r2SCAN gives InHg (space group R-3m) a cell volume V (hexagonal axes, 6 atoms) of 155.3 Å³. MACE-MPA-0 (machine-learned potential) gives D024 Pd3Zr (space group P63/mmc) a cell volume of 262.9 Å³ and a number of atoms in the cell of 16.